- Fr<sub>3</sub>(SO<sub>4</sub>)<sub>2</sub> (C2/m): DFT-r2SCAN energy separation between the spin-up and spin-down valence-band maxima 0.25 eV